{"formula": "LuRu₂Si₂", "sg": "I4/mmm, No. 139", "xc": "r2SCAN", "net magnetic moment [μB/formula unit]": 0.00}
{"formula": "PdGeO₃", "sg": "Pmma, No. 51", "xc": "r2SCAN+rVV10", "net magnetic moment [μB/formula unit]": 0.00}
{"formula": "LiPdH₂", "sg": "P6₃/mmc, No. 194", "xc": "r2SCAN", "total magnetic moment [μB per formula unit]": 0.00}
{"formula": "MgZnO₂", "sg": "P3m1, No. 156", "xc": "HSE06", "net moment per formula unit [μB]": 0.00}
{"formula": "TiWMoB₆", "sg": "R3m, No. 160", "xc": "r2SCAN", "net moment per formula unit [μB]": 0.00}
{"formula": "TmZr₂Pt₂AgSn₃", "sg": "P3m1, No. 156", "xc": "r2SCAN+rVV10", "remark": "4f moments left out", "net magnetic moment [μB per formula unit]": 0.00}
{"formula": "MgMnSe2", "sg": "P-4m2", "xc": "AM05+U", "magnetic moment [μB/formula unit]": 0.00}
{"formula": "YbGeN₂", "sg": "I-42d, No. 122", "xc": "r2SCAN+rVV10", "magnetic moment per formula unit [μB]": 0.00}
{"formula": "TaTiCo6", "sg": "Pmm2", "xc": "r2SCAN", "remark": "doubtful; another spin order may be lower", "magnetic moment [μB/formula unit]": 7.03}
{"formula": "RaTe₂", "sg": "C2/c, No. 15", "xc": "PBEsol", "total magnetic moment [μB/formula unit]": 0.00}
{"formula": "Gd₆Pt₁₃Ga₄", "sg": "Im-3m, No. 229", "xc": "PBE+U", "remark": "another spin order may be lower", "magnetic moment per formula unit [μB]": 42.99}
{"formula": "SrCuO₂", "sg": "Cmcm, No. 63", "xc": "PBE", "total magnetic moment [μB per formula unit]": 0.00}